Q: What does hybrid DFT (HSE06) give for TiSnO4 (space group I4_1md)?
A: The unit cell volume (24 atoms) is 268.7 Å³ and the volume per atom is 11.19 Å³.

Q: What does DFT (r2SCAN) give for UFeSi (space group Pnma)?
A: The unit cell volume (12 atoms) is 198.5 Å³.

Q: What does rMS-RPBEl give for Ba2Y2Sn2O (space group I4/mmm)?
A: The unit cell volume (14 atoms) is 434.3 Å³ and the volume per atom is 31.02 Å³.

Q: What does OFR2 give for Cu2SnS3 (space group Cc)?
A: The unit cell volume (24 atoms) is 473.3 Å³.

Task: estimate the DFT (PBEsol) result for PdAuSn8 (space group C222).
Answer: unit cell volume 512.5 Å³ and number of formula units Z 2

Task: estimate the PET-OMAD-S (machine-learned potential) result for TiAg2 (space group P6/mmm).
Answer: unit cell volume 49.50 Å³, number of formula units Z 1 and volume per atom 16.50 Å³

Q: What does PET-OMAD-S (machine-learned potential) give for SiGe (space group R-3m)?
A: The unit cell volume (hexagonal axes) is 254.7 Å³ and the number of formula units Z is 6.

Task: estimate the DFT (PBE) result for Cd2SbCl (space group P3m1).
Answer: unit cell volume (4 atoms) 123.5 Å³

Task: estimate the DFT (r2SCAN) result for Ni2Pd5Al (space group Pbam).
Answer: unit cell volume (Z = 2) 220.5 Å³

Task: estimate the MACE-MPA-0 (machine-learned potential) result for GaBP2 (space group R3m).
Answer: unit cell volume (hexagonal axes) 190.1 Å³ and number of atoms in the cell 12

Task: estimate the rev-vdW-DF2 result for S (space group Pm-3m).
Answer: unit cell volume (1 atom) 17.34 Å³

Q: What does MACE-MPA-0 (machine-learned potential) give for SrBePH (space group P3m1)?
A: The unit cell volume (Z = 1) is 61.65 Å³.

Task: estimate the DFT (PBEsol) result for TaNbO5 (space group P1).
Answer: unit cell volume (Z = 3) 267.3 Å³

Q: What does DFT (r2SCAN) give for TaNb3RuN5 (space group P3m1)?
A: The unit cell volume is 107.8 Å³, the number of formula units Z is 1 and the volume per atom is 10.78 Å³.

Task: estimate the hybrid DFT (HSE06) result for NaTaN2 (space group I-42d).
Answer: unit cell volume 250.9 Å³ and number of atoms in the cell 16

Task: estimate the DFT (r2SCAN) result for ScAu4Al3 (space group R-3m).
Answer: unit cell volume (hexagonal axes, 24 atoms) 409.7 Å³

Task: estimate the rVV10 result for AlB2-type CrB2 (space group P6/mmm).
Answer: unit cell volume 23.19 Å³ and number of formula units Z 1

Q: What does DFT (r2SCAN) give for Sn3Ge5 (space group Pm)?
A: The unit cell volume (8 atoms) is 220.0 Å³ and the volume per atom is 27.50 Å³.

Q: What does MACE-MPA-0+D3(BJ) (machine-learned potential) give for H2Mg2SiO5 (space group Imm2)?
A: The unit cell volume is 468.7 Å³ and the number of atoms in the cell is 40.

Task: estimate the DFT (PBE) result for FeB-type YPt.
Answer: unit cell volume 178.7 Å³, number of atoms in the cell 8 and volume per atom 22.34 Å³

Q: What does DFT (r2SCAN) give for Pt4Al3Ge4 (space group R-3m)?
A: The unit cell volume (hexagonal axes) is 561.0 Å³, the number of formula units Z is 3 and the volume per atom is 17.00 Å³.

Q: What does DFT (r2SCAN) give for CuAlSiTe4 (space group I-4)?
A: The unit cell volume (14 atoms) is 416.2 Å³ and the volume per atom is 29.73 Å³.

Q: What does AM05 give for Cs2BiF6 (space group P-3m1)?
A: The unit cell volume (9 atoms) is 192.9 Å³ and the volume per atom is 21.43 Å³.

Task: estimate the MACE-MPA-0 (machine-learned potential) result for half-Heusler LiInSn.
Answer: unit cell volume 310.2 Å³ and number of atoms in the cell 12